Simulation summary

crystal, method, mixing energy relative to GaAs and GaP in the F-43m structure [meV per atom]
CuAu-ordered GaAs0.5P0.5, r2SCAN+D3(BJ), 6.982